Calculated properties

According to DFT (r2SCAN), AgO6Pt2 in P-31m has a magnetic moment per formula unit of 0.00 μB.
According to DFT (r2SCAN), Al4Na4Si19 in I-43m has a magnetic moment per formula unit of 0.00 μB.
According to r2SCAN+rVV10, BaCu2Sb2 in I4/mmm has a magnetic moment per formula unit of 0.00 μB.
According to DFT (r2SCAN), NaSiON in Pna21 has a magnetic moment per formula unit of 0.00 μB.
According to r2SCAN+U, CrNa2O6Tc in P2_1/c has a magnetic moment per formula unit of 0.00 μB.
At the DFT (r2SCAN) level, Pt3Cu in Cmmm shows a magnetic moment per formula unit of 0.00 μB.
At the r2SCAN+D4 level, ZrCl4 (zirconium tetrachloride) in I4_1/amd shows a magnetic moment per formula unit of 0.00 μB.
According to DFT (r2SCAN), As2CoEuIr in I-4m2 has a magnetic moment per formula unit of 0.00 μB.
At the DFT (PBEsol) level, Nb2Fe3Co in P63/mmc shows a magnetic moment per formula unit of 2.25 μB.
At the r2SCAN+rVV10 level, As3Ge2Mg2P in C2 shows a magnetic moment per formula unit of 0.00 μB.
At the DFT (r2SCAN) level, CoSiZr in P4/nmm (remark: the magnetic order is undecided) shows a magnetic moment per formula unit of 0.00 μB.
At the DFT (PBE) level, CsNdO6Ti2 in P4/mmm (remark: other calculations of this phase find no net moment) shows a magnetic moment per formula unit of 3.0 μB.
According to DFT (r2SCAN), Ca3CoO6V in C2/c (remark: another spin order may be lower) has a magnetic moment per formula unit of 4.00 μB.
According to r2SCANh, BaLiSe4Ta in I-4 has a magnetic moment per formula unit of 0.00 μB.
According to DFT (PBEsol), CoSnO3 (cobalt metastannate) in R32 (remark: another spin order may be lower) has a magnetic moment per formula unit of 3.01 μB.
According to DFT (r2SCAN), AuInSe2 in Cc has a magnetic moment per formula unit of 0.00 μB.
At the DFT (r2SCAN) level, SmAsO4 (samarium arsenate) in I4_1/a (remark: 4f moments left out) shows a magnetic moment per formula unit of 0.00 μB.
According to r2SCAN+D3, GdSi (gadolinium monosilicide) in Pnma (remark: in its own antiferromagnetic order) has a magnetic moment per formula unit of 0.00 μB.
According to r2SCAN+rVV10, Tl2Ni3IrTe6 in P-3m1 has a magnetic moment per formula unit of 0.00 μB.
According to rVV10, Al2Pb2Te5 in P-3m1 has a magnetic moment per formula unit of 0.00 μB.
According to DFT (r2SCAN), SrFe2P4 in I4/mmm has a magnetic moment per formula unit of 0.00 μB.
At the DFT (r2SCAN) level, MnS6Ta3 in P6_322 shows a magnetic moment per formula unit of 4.37 μB.
According to DFT (r2SCAN), AuK3O2 in R-3c has a magnetic moment per formula unit of 0.00 μB.
According to hybrid DFT (HSE06), SiC in P42/mnm has a magnetic moment per formula unit of 0.00 μB.